First-principles data

the bands' velocities (r2SCAN, with PBEsol's spin-orbit correction) run on Sc2BiS (space group R-3m) finished: r²SCAN intraband plasma frequency with spin-orbit coupling correction, if any = 3.36 eV